Computed values

Compound; Symmetry; Case; Method; Calculated electronic band gap [eV]
Pb3Sn2S3Se2 (1 1 0); #107; 5.9 Å thick layer; DFT-HSE06; 1.96
HfCuSn2; #129; -; DFT-r2SCAN; 0.00
Y2In2Se5S; #8; uniaxially strained by -1.5% along [001]; HSE06+D3(BJ); 1.35
Cs2ThAu2Se4; #12; -; r2SCANh; 2.23